## Th2Ga [I4/mcm]
r²SCAN+rVV10 results
total spin moment: 0.00 μB/formula unit

## B3 BeS
HSE06+D3 results
total spin moment: 0.00 μB/formula unit